r2SCAN gives K2FeAu(CN)4 in P2/m a V/N of 19.9 A^3/atom.
r2SCAN+rVV10 gives BeB2 in Cmcm a formation energy per atom of -0.10 eV atom⁻¹. In the lab, BeB2 (phase not stated) shows a formation enthalpy of -15.5 kcal/mol, or -0.224 eV/atom (298 K).
rev-vdW-DF2 predicts that a two-dimensional crystal of B2O3 in R-3c (4 layers) has an energy of cleavage of 0.28 J/m2.
PBEsol+DMFT at 600 K predicts that Fe2O(PO4) in C2/c (double counting: following, kelvin: 600) has a DMFT magnetic-ion character of the band-edge states (lesser of the two edge values, 0 if there is no gap or a broad band defines it) of 52 %.
r2SCAN predicts that FePd3 in P63/mmc has a theoretical density of 10.82 g/cm³, a formation energy ΔEcp relative to the most competing phases of 10 meV/atom, a cohesive energy of 4.39 eV atom⁻¹ and a DOS(EF) of 0.45 per eV per atom.
r2SCAN+rVV10 predicts that Y3Co2 in Pnnm has a theoretical density of 5.59 g/cm³, a formation energy ΔEcp relative to the most competing phases of 52 meV/atom, a cohesive energy of 4.63 eV atom⁻¹ and a DOS(EF) of 0.76 per eV per atom. In the lab, it shows a density of 5.58 g/cm³ (single crystal, X-ray density, X-ray diffraction).
PBE gives LiEu2CuGe2 in Imm2 a V/N of 22.3 A^3/atom.
r2SCAN+rVV10 gives ZrSnBr6 in P312 a theoretical density of 4.25 g/cm³, a formation energy ΔEcp relative to the most competing phases of -1 meV/atom and a cohesive energy of 3.59 eV atom⁻¹.